Computed values

Ba2GaGeN (P21/m, monoclinic)
functional: r2SCAN+SOC
remark: The undoped crystal's own electrons and holes change the coefficient by 10 μV/K or more up to 10¹⁹ per cm³ at 300 K, up to 10²⁰ at 600 K and up to 10²⁰ at 900 K, and the second set's often at heavier doping and lower temperature too. Those values hang on the gap, and on giving electrons and holes the same relaxation time. r2SCAN usually makes a gap too narrow. HSE06 gives these bands a gap of 0.37 eV
σ/τ (undoped, best-conducting axis, 300 K): 1.0 ×10¹⁸ per Ω m s
σ/τ (undoped, best-conducting axis, 600 K): 7.4 ×10¹⁸ per Ω m s
σ/τ (undoped, best-conducting axis, 900 K): 17 ×10¹⁸ per Ω m s
second-largest eigenvalue of the σ/τ tensor at zero doping and 300 K: 0.22 ×10¹⁸ per Ω m s
second-largest eigenvalue of the σ/τ tensor at zero doping and 600 K: 1.6 ×10¹⁸ per Ω m s
second-largest eigenvalue of the σ/τ tensor at zero doping and 900 K: 3.8 ×10¹⁸ per Ω m s

Pt2AgIn (P4/mmm, tetragonal)
functional: r²SCAN
remark: without LO-TO splitting
highest optical phonon frequency at Γ: 180 cm-1

BiB3S6 (P1, triclinic)
functional: r²SCAN
average Bader charge of Bi: 1.33 e
average Bader charge of B: 1.59 e
average Bader charge of S: -1.02 e

calcium carbodiimide (CaCN2) (R-3m, rhombohedral), oxygen on the nitrogen site
functional: HSE06
remark: further charges may be stable
(+1/-1) defect level above the top of the valence band: 3.16 eV
(+1/-1) defect level below the bottom of the conduction band: 1.66 eV

Cs3YNp2Se6 (C2/m, monoclinic)
functional: r2SCAN+rVV10
effective density of states in the valence band at 300 K: 3e+19 cm^-3
energy separation to the next valence band of the same spin: 0.09 eV
splitting between the highest spin-up and highest spin-down valence states: 1.59 eV

BaSr4Ni (C2/c)
functional: r²SCAN
product of resistivity and electron mean free path along the least favourable axis: 71.2 ×10⁻¹⁶ Ω m²
current spin polarization: -2 %

monoclinic Li3V2(PO4)3
functional: r2SCAN+U
formation energy relative to the convex hull: 5 meV atom⁻¹
ρ_calc: 3.03 g cm⁻³

C9H11CdCl2NO6 (P-1, triclinic)
functional: r2SCAN+rVV10
m_h* (18° from c*): 4.8 m_e
hole mass along an axis tilted 25° from [110]: 31 m_e

HfAuZn2 (P4/mmm, tetragonal)
functional: r²SCAN
absorptive part of the interband relative permittivity at 3 eV: 8.6
absorptive part of the interband relative permittivity at 5 eV: 11

Tl3CeBi2Se6 (C2/m, monoclinic)
functional: r2SCAN+rVV10
V/N: 30.0 Å^3/atom

Ti2Co5SiB2 (P4/mbm, tetragonal)
functional: r²SCAN
orbital-resolved DOS at E_F for Ti 3d (eV⁻¹ per Ti atom): 0.75
orbital-resolved DOS at E_F for Co 3d (eV⁻¹ per Co atom): 0.36
orbital-resolved DOS at E_F for Si 3p (eV⁻¹ per Si atom): 0.092
orbital-resolved DOS at E_F for B 2p (eV⁻¹ per B atom): 0.17

Sb4As2Se3 (C2/m, monoclinic)
functional: r2SCAN+rVV10
reflectivity at 450 nm: 62 %
reflectivity at 550 nm: 61 %
reflectivity at 633 nm: 59 %
reflectivity at 650 nm: 59 %

pyrite-type zinc diselenide
functional: ensemble Monte Carlo (on r2SCAN's valleys corrected by HSE06)
remark: with couplings borrowed from higher states
(v_peak − v_d(2E_peak))/v_peak for electrons: 6 %
electron peak velocity v_peak: 0.47 10⁷ cm/s
electric field to reach 90% of the maximum electron drift velocity: 150 kV/cm
MC-simulated electron mobility μ_n along the applied field: 54 cm²/(V s)
average electron energy at 100 kV/cm: 0.062 eV
transient electron drift velocity averaged over the initial 50 nm at 100 kV/cm: 0.35 10⁷ cm/s

Mo(110) contact to tetragonal ZrO2(100)
functional: r2SCAN+rVV10 with HSE06 band edges
remark: this method failed a lab check: a barrier's change between two metals on one substrate
n-SBH: 1.39 eV
p-SBH: 4.31 eV

fergusonite yttrium orthoniobate, conduction-band electrons
functional: r2SCAN+SOC
thermoelectric power (TEP) at 600 K with doping of 1e+18 per cubic centimetre: -764 μV K⁻¹
thermoelectric power (TEP) at 600 K with doping of 1e+19 per cubic centimetre: -566 μV K⁻¹
thermoelectric power (TEP) at 600 K with doping of 1e+20 per cubic centimetre: -369 μV K⁻¹
thermoelectric power (TEP) at 600 K with doping of 1e+21 per cubic centimetre: -182 μV K⁻¹

LaAl3(BO3)4 (R32)
functional: r²SCAN
α_e: 9.40
valence-band Fröhlich constant: 5.51
average LO phonon energy: 59 meV

LaPd3Ge (I4mm, tetragonal)
functional: r²SCAN
elastic tensor component C11: 153 GPa
elastic tensor component C12: 92.0 GPa
elastic tensor component C13: 108 GPa
elastic tensor component C33: 173 GPa
elastic tensor component C44: 38.3 GPa
elastic tensor component C66: 41.4 GPa

SrCrO4 (I41/a), F on O's site
functional: r2SCAN with HSE06 band edges
remark: further charges may be stable
(+1/0) defect level above the top of the valence band: 2.37 eV
(+1/0) defect level below the bottom of the conduction band: 1.48 eV

AcTeI (Pmmn, orthorhombic)
functional: r2SCAN+rVV10 shifted to the HSE06 gap
n(0): 2.29
electronic part of the relative permittivity (ε_el): 5.24
RI at 589 nm: 2.45
static electronic birefringence: 0.148
birefringence value (Δn) at λ = 589 nm: 0.228
Abbe number: 9.5

SrHCl(001) deposited on In6S7(101)
functional: r2SCAN+rVV10
W_sep: 0.283 J/m^2
shortest interfacial contact distance: 2.78 Å
interfacial dipole energy: -0.185 eV

LaNi2GeP (I4mm, tetragonal)
functional: r²SCAN
shear modulus of elasticity: 66.2 GPa
Young's modulus: 167 GPa
Poisson coefficient: 0.26
ρ_calc: 7.32 g cm⁻³
incompressibility K: 115 GPa
elastic anisotropy (universal index): 0.44

NbRuSi (P4/nmm, tetragonal)
functional: HSE06
formation energy: -0.67 eV/atom

CePtAl2 (Cmcm, orthorhombic)
functional: r²SCAN
shear modulus of elasticity: 45.3 GPa
Young's modulus: 115 GPa
Poisson coefficient: 0.27
ρ_calc: 7.79 g cm⁻³
incompressibility K: 79.8 GPa
elastic anisotropy (universal index): 0.69

Na5Nb2F13 (C2/m)
functional: r2SCAN shifted to the HSE06 gap
index of refraction at 17° to the b-axis for a wavelength of 589 nm: 1.49
refractive index at 13° from [001] at a wavelength of 589 nm: 1.51
index of refraction at 589 nm along a principal axis tilted 16° from a: 1.52